Simulation summary

[r²SCAN shifted to the HSE06 gap] Nb₂S₂ICl (#44): theoretical onset energy in excess of the band gap Eg = 0.00 eV, optical absorption edge at 10 μm⁻¹ (direct transitions only) = 1.44 eV, ideal solar cell efficiency η (thickness L = 0.5 μm, direct absorption) = 29.8 %
[r2SCAN meta-GGA] ZrNbO4 (C2/m): hole effective mass along the c axis = 1.0 m0, mh* normal to the bc plane = 7.6 m0, hole eff. mass (b direction) = 24 m0
[r2SCAN meta-GGA] Mn3Al9Si (P63/mmc): bulk elastic modulus = 117 GPa
[r²SCAN+rVV10] GeSiAsP (P3m1): me* in the ab plane = 0.34 m0, c-axis electron effective mass = 0.40 m0